Crystal & Symmetry & Theory & Result \\
\hline
monoclinic Y2Se3 & C2/c & PET-OMat-S (machine-learned potential) & cell volume V (20 atoms) 582.0 Å³ \\
orthorhombic Tl5Nb2S4Br9 & Immm & r2SCAN+rVV10 & cell volume V (Z = 2) 1146 Å³; volume per atom 28.65 Å³ \\
monoclinic C15H18BrNO3 & P2_1 & r2SCAN+rVV10 & cell volume V 702.2 Å³; number of atoms in the cell 76 \\
monoclinic GaAlS3 & Cm & PET-OMAD-S (machine-learned potential) & cell volume V (20 atoms) 375.4 Å³ \\